LaCl$_{2}$I (R$\bar{3}$m, rhombohedral) was studied in r²SCAN+D3(BJ), where its formation energy equals -2.47 eV/atom.